{"formula": "Ga2 La1 Zn3", "sg": "C2/m, #12", "xc": "DFT (r2SCAN)", "formation energy relative to the convex hull [meV per atom]": 65, "cohesive energy [eV/atom]": 2.77, "DOS at the Fermi level [per eV per atom]": 0.22, "bare electronic specific heat coefficient γ [mJ/(mol K²)]": 3.06, "mass density [g/cm3]": 6.95}